DFT results

compound & symmetry & system & functional & result \\
\hline
SrC3 & C2/m & - & r2SCAN+rVV10 & ΔEf -0.07 eV atom⁻¹ \\
Co9MnNb2 & P4/mmm & - & r2SCAN meta-GGA & volume-normalised absorption cross-section of a small spherical particle in water over 400–700 nm 8.8 μm²/μm³; volume-normalised absorption cross-section of a small spherical particle in water over 700–1350 nm 3.2 μm²/μm³ \\
AlAuS2 & Pccm & - & HSE06 hybrid DFT & calculated electronic band gap 2.07 eV \\
Bi2ErO4Cl & P4/mmm & F_O, in the growth regime where the defect forms most readily & r2SCAN with HSE06 band edges & formation energy E_f of the defect with charge +1 for a Fermi level at the top of the valence band -1.83 eV; formation energy E_f of the defect with charge 0 for a Fermi level at the top of the valence band 0.61 eV \\
ZnPd5Sc4 & P4/mmm & - & r2SCAN meta-GGA & volume 17.1 Å^3/atom \\
Ca4H5F3 & P-43m & - & HSE06+BSE & lowest direct exciton binding energy 1.070 eV; spectral position of the lowest-energy bright exciton 3.539 eV; refractive index at λ = 589 nm from the Bethe–Salpeter equation 1.991 \\
Cs2Cu2P6O18·8H2O & P-1 & - & r2SCAN meta-GGA & B0 24 GPa \\
MoW3 & R-3m & - & r2SCAN meta-GGA & DOS at the Fermi level (SOC included) 0.40 per eV per atom \\
Ni2MoV & P4/mmm & - & r2SCAN meta-GGA & ρλ figure of merit along the worst transport axis 9.62 ×10⁻¹⁶ Ω m² \\
RuZn2Ga & P21/m & - & r2SCAN meta-GGA & Ga NQCC (absolute value) 25.0 MHz; highest pure quadrupole resonance frequency of gallium 13.0 MHz \\
TaLaN3 & Cm & - & r2SCAN meta-GGA & ε_inf 8.93; ionic part of the relative permittivity 25.7; index of refraction (n) 2.99; birefringence Δn 0.125; optical reflectivity at photon energies below Eg 0.248; electronic polarisability 11.8 Å³ per formula unit \\
Pd3RhBa2Sb4 & P-4m2 & - & r2SCAN meta-GGA & Vzz(Ba) -0.69 ×10²¹ V/m²; η of the EFG at Ba 0.76; Ba NQCC (absolute value) 3.91 MHz; highest pure quadrupole resonance frequency of barium 2.14 MHz; Vzz(Rh) 1.14 ×10²¹ V/m²; η of the EFG at Rh 0.00 \\
Ba4InSbO8 & Cmmm & - & r2SCAN meta-GGA & Δa/a (%) per 1% ΔV/V 0.36; percentage b-axis strain at 1% volumetric strain 0.27; axial strain εc (%) at a volume strain of 1% 0.36 \\
Ni2Si on top of Ge(111) & - & - & r2SCAN with HSE06 band edges & n-SBH 0.543 eV; p-SBH 0.110 eV \\
C8H9NO5S & P-1 & - & r2SCAN+rVV10 & nearest-neighbour H–O distance 0.98 Å; nearest-neighbour C–H distance 1.08 Å; nearest-neighbour C–O distance 1.22 Å; nearest-neighbour C–N distance 1.34 Å; minimum C–C interatomic distance 1.38 Å; nearest-neighbour C–S distance 1.75 Å \\
Ba3Fe2AlO9 & P-3m1 & - & r2SCAN+U & average Ba Bader charge 1.58 e; average Fe Bader charge 1.92 e; average Al Bader charge 2.58 e; average O Bader charge -1.24 e \\